DFT results

crystal & space group & case & theory & remark & result \\
\hline
AgCdCuS₄Si & I4̄ & Al_Si center, in the growth regime where the defect forms most readily & r2SCAN with HSE06 band edges & - & ΔE_f(q = 0) with the Fermi energy at the VBM 1.18 eV; ΔE_f(q = -1) with the Fermi energy at the VBM 1.34 eV \\
Bi₂O₉Si₃ & P6₃/m & As_Si center, in the growth regime where the defect forms most readily & r2SCAN with HSE06 band edges & - & ΔE_f(q = +1) with the Fermi energy at the VBM -1.67 eV; ΔE_f(q = 0) with the Fermi energy at the VBM 1.87 eV; ΔE_f(q = -1) with the Fermi energy at the VBM 4.51 eV \\
BaS₂ & C2/c & Br_S center, in the growth regime where the defect forms most readily & r2SCAN+rVV10 with HSE06 band edges & - & ΔE_f(q = +1) with the Fermi energy at the VBM 0.07 eV; ΔE_f(q = 0) with the Fermi energy at the VBM 1.60 eV; ΔE_f(q = -1) with the Fermi energy at the VBM 3.31 eV \\
CdCu₂GeS₃Se & Cm & V_S center, lattice site 2a (0.89 0 0.75), growth environment most favourable for its incorporation & r2SCAN with HSE06 band edges & further charges may be stable & ΔE_f(q = 0) with the Fermi energy at the VBM 1.32 eV \\
O₅S₂Tb₂Ti₂ & I4/mmm & N_S center, in the growth regime where the defect forms most readily & r2SCAN with HSE06 band edges & - & ΔE_f(q = -1) with the Fermi energy at the VBM 3.76 eV \\
Bi4In2S9 & P-3c1 & S on In's site, in the growth that favours it most & r2SCAN+rVV10 with HSE06 band edges & - & ΔE_f(q = +1) with the Fermi energy at the VBM 0.96 eV; ΔE_f(q = 0) with the Fermi energy at the VBM 1.61 eV; ΔE_f(q = -1) with the Fermi energy at the VBM 1.86 eV \\
ordered CdTe₀.₂₅Se₀.₇₅ & R3m & Co_Cd center, lattice site 3a (0 0 0), growth environment most favourable for its incorporation & r2SCAN+rVV10 with HSE06 band edges & - & ΔE_f(q = +1) with the Fermi energy at the VBM 0.24 eV; ΔE_f(q = 0) with the Fermi energy at the VBM 0.15 eV; ΔE_f(q = -1) with the Fermi energy at the VBM 1.48 eV \\
Sc2SeS2 & Immm & Se on S's site, in the growth that favours it most & r2SCAN with HSE06 band edges & - & ΔE_f(q = +2) with the Fermi energy at the VBM 0.69 eV; ΔE_f(q = 0) with the Fermi energy at the VBM 0.06 eV \\
Ruddlesden–Popper NaNdO₄Ti & P4/nmm & Mg_Na center, in the growth regime where the defect forms most readily & r2SCAN with HSE06 band edges & further charges may be stable; The perfect crystal gains by a distortion that a defect or a carrier set off in another calculation, so it is probably unstable at 0 K, and these numbers are for the undistorted form & ΔE_f(q = +1) with the Fermi energy at the VBM -2.74 eV \\
CsHgLiS₂ & Cmme & N_S center, in the growth regime where the defect forms most readily & r2SCAN+rVV10 with HSE06 band edges & - & ΔE_f(q = +2) with the Fermi energy at the VBM 2.19 eV; ΔE_f(q = +1) with the Fermi energy at the VBM 2.43 eV; ΔE_f(q = 0) with the Fermi energy at the VBM 4.01 eV; ΔE_f(q = -1) with the Fermi energy at the VBM 6.06 eV \\
Ca2Ge7O16 & P-4b2 & Ge vacancy, site 2d at 0 0.5 0.5, in the growth that favours it most & r2SCAN with HSE06 band edges & further charges may be stable & ΔE_f(q = +2) with the Fermi energy at the VBM 1.73 eV; ΔE_f(q = +1) with the Fermi energy at the VBM 2.71 eV; ΔE_f(q = 0) with the Fermi energy at the VBM 4.30 eV; ΔE_f(q = -1) with the Fermi energy at the VBM 8.04 eV; ΔE_f(q = -2) with the Fermi energy at the VBM 10.42 eV; ΔE_f(q = -4) with the Fermi energy at the VBM 18.19 eV \\
Cu₂MgS₂Se₂Si & Fmm2 & Al_Si center, in the growth regime where the defect forms most readily & r2SCAN with HSE06 band edges & - & ΔE_f(q = 0) with the Fermi energy at the VBM 1.03 eV; ΔE_f(q = -1) with the Fermi energy at the VBM 1.17 eV \\
orthorhombic LaO₃Y & - & Mg_La center, in the growth regime where the defect forms most readily & r2SCAN with HSE06 band edges & further charges may be stable & ΔE_f(q = +1) with the Fermi energy at the VBM 1.37 eV; ΔE_f(q = -1) with the Fermi energy at the VBM 3.27 eV \\
ordered In₀.₂₅Ga₀.₇₅As & P4̄3m & Si_Ga center, in the growth regime where the defect forms most readily & r2SCAN+rVV10 with HSE06 band edges & further charges may be stable & ΔE_f(q = +1) with the Fermi energy at the VBM -0.27 eV; ΔE_f(q = 0) with the Fermi energy at the VBM 0.73 eV \\
S₂Sr₃Te & Immm & Sᵢ center, in the growth regime where the defect forms most readily & r2SCAN+rVV10 with HSE06 band edges & - & ΔE_f(q = +2) with the Fermi energy at the VBM 1.85 eV; ΔE_f(q = +1) with the Fermi energy at the VBM 1.82 eV; ΔE_f(q = 0) with the Fermi energy at the VBM 1.67 eV; ΔE_f(q = -2) with the Fermi energy at the VBM 6.16 eV \\
HfO₂ & Pca2₁ & V_Hf center, in the growth regime where the defect forms most readily & r2SCAN with HSE06 band edges & - & ΔE_f(q = +3) with the Fermi energy at the VBM 4.62 eV; ΔE_f(q = +1) with the Fermi energy at the VBM 5.92 eV; ΔE_f(q = 0) with the Fermi energy at the VBM 7.13 eV; ΔE_f(q = -1) with the Fermi energy at the VBM 8.47 eV; ΔE_f(q = -2) with the Fermi energy at the VBM 10.13 eV; ΔE_f(q = -3) with the Fermi energy at the VBM 11.78 eV \\
CdC4N2H4Cl2 & C2/m & Br on Cl's site, in equilibrium with the phases into which the crystal would decompose & r2SCAN+rVV10 with HSE06 band edges & further charges may be stable & ΔE_f(q = 0) with the Fermi energy at the VBM 0.02 eV \\
B₂BeNa₂O₅ & C2/c & B_Be center, in the growth regime where the defect forms most readily & r2SCAN with HSE06 band edges & - & ΔE_f(q = +1) with the Fermi energy at the VBM -3.76 eV; ΔE_f(q = 0) with the Fermi energy at the VBM 1.42 eV; ΔE_f(q = -1) with the Fermi energy at the VBM 8.16 eV \\
Na₂PtSe₂ & Cmc2₁ & V_Na center, lattice site 4a (0 0.33 0.23), growth environment most favourable for its incorporation & r2SCAN with HSE06 band edges & further charges may be stable & ΔE_f(q = -1) with the Fermi energy at the VBM 1.22 eV \\
wolframite-type NbO₄Sc & P2/c & Zr_Sc center, in the growth regime where the defect forms most readily & r2SCAN with HSE06 band edges & further charges may be stable & ΔE_f(q = +1) with the Fermi energy at the VBM -3.93 eV \\
P₆Sb₄Se₁₈ & P2₁/c & Br_Se center, 4e (0.43, 0.14, 0.38), under optimal growth conditions for forming this defect & r2SCAN+rVV10 with HSE06 band edges & - & ΔE_f(q = +1) with the Fermi energy at the VBM -0.14 eV; ΔE_f(q = -1) with the Fermi energy at the VBM 2.44 eV \\
Al₃C₃Sc & P6₃/mmc & Al_C center, Wyckoff position 4f (1/3, 2/3, 0.09), most favorable growth conditions for the defect & r2SCAN with HSE06 band edges & further charges may be stable & ΔE_f(q = +3) with the Fermi energy at the VBM 3.46 eV; ΔE_f(q = +2) with the Fermi energy at the VBM 3.78 eV; ΔE_f(q = +1) with the Fermi energy at the VBM 4.14 eV; ΔE_f(q = 0) with the Fermi energy at the VBM 4.55 eV; ΔE_f(q = -1) with the Fermi energy at the VBM 5.27 eV \\
laurionite-type HIOPb & - & C_O center, μ_i fixed by the host's decomposition phases & r2SCAN with HSE06 band edges & - & ΔE_f(q = +2) with the Fermi energy at the VBM 1.88 eV; ΔE_f(q = +1) with the Fermi energy at the VBM 3.42 eV; ΔE_f(q = 0) with the Fermi energy at the VBM 5.24 eV; ΔE_f(q = -1) with the Fermi energy at the VBM 7.05 eV \\
GaLaO₅Sr₂ & Fmmm & N_O center, 16m position, fractional coordinates 0, 0.15, 0.15, growth conditions minimizing the defect's E_f & r2SCAN with HSE06 band edges & - & ΔE_f(q = +3) with the Fermi energy at the VBM -1.43 eV; ΔE_f(q = 0) with the Fermi energy at the VBM 2.39 eV; ΔE_f(q = -1) with the Fermi energy at the VBM 3.80 eV \\